Simulation summary

| formula | space group | case | theory | peak relaxation-time-normalized power factor at 300 K [×10¹⁰ W/(m K² s)] | peak relaxation-time-normalized power factor at 600 K [×10¹⁰ W/(m K² s)] | peak relaxation-time-normalized power factor at 900 K [×10¹⁰ W/(m K² s)] |
|---|---|---|---|---|---|---|
| La$_2$SnO$_5$ | Pbam, No. 55 | holes | r²SCAN + spin-orbit coupling | 10 | 19 | 23 |